We ran the study of a defect in HSE06 (with r²SCAN's lattice and size correction) on the oxygen vacancy in TiBa4Te2O12 (R-3m) and found that its defect's donor level by HSE06, below the conduction-band bottom is 2.41 eV and its distance of the anion vacancy's deepest level from a band edge, by HSE06 is 1.83 eV.